Crystal; Symmetry; System; Theory; Result; measured
SiO2; C2; -; HSE06+BSE; "binding energy of the lowest direct exciton 1.685 eV; refractive index at 589 nm with excitons 1.528"; "SiO2 (quartz, P3121): refractive index = 1.553 (at 589.3 nm, 293 K); SiO2 (α-quartz, P3121): exciton binding energy = 0.6 eV (single crystal, approximate, absorption edge minus first exciton peak)"
bcc Ar; Im-3m; at 2 GPa; HSE06+BSE; "binding energy of the lowest direct exciton 1.829 eV; energy of the lowest bright exciton 8.745 eV; refractive index at 589 nm with excitons 1.501"; "Ar (fcc, Fm-3m) at ambient pressure: exciton binding energy = 2.36 eV (Wannier series Rydberg from n>1 states; n=1 exciton deviates, exciton series spectra); Ar (solid, Fm-3m) at ambient pressure: refractive index = 1.29 (20 K)"
trigonal TlBiCl6; P312, No. 149; -; HSE06+BSE; "binding energy of the lowest direct exciton 1.188 eV; energy of the lowest bright exciton 2.751 eV"; -
trigonal CaAl2Ge2O8; P-3, No. 147; lattice fixed to that of SrAl2Ge2O8; HSE06+BSE; "binding energy of the lowest direct exciton 0.942 eV; energy of the lowest bright exciton 4.599 eV; refractive index at 589 nm with excitons 1.732"; unstrained CaAl2Ge2O8 (phase not stated): refractive index = 1.641 (at 589 nm, least principal value)